Calculated properties

tetragonal Ta2NbMo (No. 123)
functional: DFT (r2SCAN)
CIELAB lightness: 77
CIELAB a*: 4
CIELAB yellow-blue coordinate b*: 0.00
CIELAB chroma C*: 4

monoclinic YCu2Sn2 (No. 11)
functional: DFT (r2SCAN)
CIELAB lightness: 80
CIELAB a*: -1
CIELAB yellow-blue coordinate b*: 2
CIELAB chroma C*: 2

cubic CaPb3 (No. 221)
functional: DFT (r2SCAN)
CIELAB lightness: 92
CIELAB a*: 1
CIELAB yellow-blue coordinate b*: 1
CIELAB chroma C*: 2

La2Pd4AuSn3 (P-4m2)
functional: DFT (r2SCAN)
CIELAB lightness: 76
CIELAB a*: -2
CIELAB yellow-blue coordinate b*: 12
CIELAB chroma C*: 12

Ba4MgZn3 (P4/mmm)
functional: DFT (r2SCAN)
CIELAB lightness: 82
CIELAB a*: -9
CIELAB yellow-blue coordinate b*: 1
CIELAB chroma C*: 9

trigonal BaPdRuO6 (No. 149)
functional: DFT (r2SCAN)
CIELAB lightness: 58
CIELAB a*: 4
CIELAB yellow-blue coordinate b*: 1
CIELAB chroma C*: 5

B2 YbAg
functional: DFT (r2SCAN)
CIELAB lightness: 79
CIELAB a*: -5
CIELAB yellow-blue coordinate b*: -2
CIELAB chroma C*: 6

orthorhombic NbPdCu2 (No. 59)
functional: DFT (r2SCAN)
CIELAB lightness: 79
CIELAB a*: 1
CIELAB yellow-blue coordinate b*: 2
CIELAB chroma C*: 3

hexagonal Mg3PdIn3 (No. 194)
functional: DFT (r2SCAN)
CIELAB lightness: 90
CIELAB a*: 0.00
CIELAB yellow-blue coordinate b*: -2
CIELAB chroma C*: 2

monoclinic La3Pd7Ge4 (No. 12)
functional: DFT (r2SCAN)
CIELAB lightness: 76
CIELAB a*: -2
CIELAB yellow-blue coordinate b*: 2
CIELAB chroma C*: 3

SrPd4Ag2 (I4/mmm)
functional: DFT (r2SCAN)
CIELAB lightness: 74
CIELAB a*: 3
CIELAB yellow-blue coordinate b*: 4
CIELAB chroma C*: 5

CaYPd2 (P4/mmm)
functional: DFT (r2SCAN)
CIELAB lightness: 81
CIELAB a*: 3
CIELAB yellow-blue coordinate b*: 20
CIELAB chroma C*: 20

La3Pd4Ga7 (C2/m)
functional: DFT (r2SCAN)
CIELAB lightness: 83
CIELAB a*: 0.00
CIELAB yellow-blue coordinate b*: 6
CIELAB chroma C*: 6

monoclinic Zr5TiRh6 (No. 12)
functional: DFT (r2SCAN)
CIELAB lightness: 77
CIELAB a*: 0.00
CIELAB yellow-blue coordinate b*: 6
CIELAB chroma C*: 6

orthorhombic HfZr2In3 (No. 65)
functional: DFT (r2SCAN)
CIELAB lightness: 74
CIELAB a*: 3
CIELAB yellow-blue coordinate b*: 1
CIELAB chroma C*: 3

tetragonal CuAgAu2 (No. 123)
functional: DFT (r2SCAN)
CIELAB lightness: 86
CIELAB a*: 3
CIELAB yellow-blue coordinate b*: 24
CIELAB chroma C*: 24

tetragonal Pd2AgZn3 (No. 123)
functional: DFT (r2SCAN)
CIELAB lightness: 85
CIELAB a*: 3
CIELAB yellow-blue coordinate b*: 18
CIELAB chroma C*: 19

tetragonal Fe2NiGa (No. 139)
functional: DFT (r2SCAN)
CIELAB lightness: 80
CIELAB a*: 1
CIELAB yellow-blue coordinate b*: 6
CIELAB chroma C*: 6

tetragonal Ti5Ir4Cu (No. 123)
functional: DFT (r2SCAN)
CIELAB lightness: 71
CIELAB a*: 0.00
CIELAB yellow-blue coordinate b*: -4
CIELAB chroma C*: 4

Mg6Rh5Pt (Immm)
functional: DFT (r2SCAN)
CIELAB lightness: 81
CIELAB a*: -1
CIELAB yellow-blue coordinate b*: 4
CIELAB chroma C*: 4

cubic Yb (No. 225)
functional: DFT (r2SCAN)
CIELAB lightness: 81
CIELAB a*: -1
CIELAB yellow-blue coordinate b*: 1
CIELAB chroma C*: 1

cubic CsNi2F6 (No. 227)
functional: r2SCAN+U
CIELAB lightness: 18
CIELAB a*: -9
CIELAB yellow-blue coordinate b*: -10
CIELAB chroma C*: 14

orthorhombic LaRhGa4 (No. 51)
functional: DFT (r2SCAN)
CIELAB lightness: 83
CIELAB a*: -2
CIELAB yellow-blue coordinate b*: 5
CIELAB chroma C*: 5

monoclinic BaPt3Ge2 (No. 12)
functional: DFT (r2SCAN)
CIELAB lightness: 77
CIELAB a*: 2
CIELAB yellow-blue coordinate b*: 7
CIELAB chroma C*: 7